NdZnIn [P6_3/mmc, hexagonal] / r2SCAN meta-GGA / B0: 65 GPa